Simulation summary

crystal	symmetry	functional	plasma frequency [eV]	rms Fermi velocity [×10⁵ m/s]	resistivity times mean free path [×10⁻¹⁶ Ω m²]	lowest plasma frequency [eV]	highest plasma frequency [eV]	resistivity times mean free path along best axis [×10⁻¹⁶ Ω m²]
Hf2AuB2	Cmmm	r²SCAN	5.60	6.74	11.0	4.88	5.95	9.82